Simulation summary

| compound | symmetry | case | functional | result |
|---|---|---|---|---|
| SeSiTh | I4/mmm | electrons | HSE06 + SOC | highest power factor over relaxation time (600 K) 92 ×10¹⁰ W/(m K² s) |
| Bi<sub>2</sub>OSe<sub>2</sub> | P4/nmm | holes | HSE06 + SOC | highest power factor over relaxation time (with a coefficient of at least 100 microvolt per K, 300 K) 13 ×10¹⁰ W/(m K² s); highest power factor over relaxation time (with a coefficient of at least 100 microvolt per K, 600 K) 25 ×10¹⁰ W/(m K² s) |
| BaO<sub>4</sub>Te | P2<sub>1</sub>/c | holes | HSE06 + SOC | highest power factor over relaxation time (300 K) 12 ×10¹⁰ W/(m K² s); highest power factor over relaxation time (600 K) 24 ×10¹⁰ W/(m K² s); highest power factor over relaxation time (900 K) 26 ×10¹⁰ W/(m K² s) |
| ZnBeTe2 | Pmn21 | electrons | r2SCAN + SOC | highest power factor over relaxation time (300 K) 22 ×10¹⁰ W/(m K² s); highest power factor over relaxation time (600 K) 61 ×10¹⁰ W/(m K² s); highest power factor over relaxation time (900 K) 110 ×10¹⁰ W/(m K² s) |